{"compound": "Pt2KSe3", "space_group": "R-3m, #166", "method": "r2SCAN", "total spin moment per formula unit [μB]": 0.00}
{"compound": "VBO4", "space_group": "I4_1/amd, #141", "method": "r2SCAN", "magnetic moment per formula unit [μB]": 0.00}
{"compound": "Hg2BaLiF8", "space_group": "P-1, #2", "method": "r2SCAN", "total spin moment [μB/formula unit]": 1.00}
{"compound": "WTa2B2", "space_group": "P4/mbm, #127", "method": "r2SCAN", "net magnetic moment [μB per formula unit]": 0.00}
{"compound": "BeAlCrO4", "space_group": "Pnma", "method": "r²SCAN+U", "net magnetic moment [μB/formula unit]": 0.00}
{"compound": "Al3Be2BS8", "space_group": "P1, #1", "method": "r2SCAN", "net magnetic moment [μB/formula unit]": 0.00}
{"compound": "CrBaF4", "space_group": "C2/m, #12", "method": "r²SCAN+U", "magnetic moment [μB per formula unit]": 4.00}
{"compound": "Ir2Ce", "space_group": "Fd-3m, #227", "method": "PBE+D3", "total spin moment [μB per formula unit]": 0.00}
{"compound": "FeCo2NiB4", "space_group": "Amm2", "method": "PBEsol", "total spin moment per formula unit [μB]": 0.34}
{"compound": "Hg4Cs3F13", "space_group": "I4/mmm, #139", "method": "r2SCAN", "remark": "the magnetic order is undecided", "net moment [μB/formula unit]": 1.98}
{"compound": "Nd2PSb", "space_group": "P4/mmm, #123", "method": "PBEsol", "remark": "not the ground state", "net moment [μB/formula unit]": 6.05}
{"compound": "C14 Co2Ta", "method": "r2SCAN", "total magnetic moment per formula unit [μB]": 3.17}
{"compound": "Pb3PdO4", "space_group": "P4mm", "method": "HSE06+D3", "net magnetic moment [μB per formula unit]": 0.00}
{"compound": "Y10Ga3Bi3", "space_group": "P-62m", "method": "r2SCAN", "total spin moment [μB/formula unit]": 0.88}
{"compound": "CaPbTeO6", "space_group": "P312", "method": "r2SCAN", "magnetic moment per formula unit [μB]": 0.00}
{"compound": "C11H9O10", "space_group": "P-3, #147", "method": "r2SCAN", "magnetic moment [μB/formula unit]": 0.00}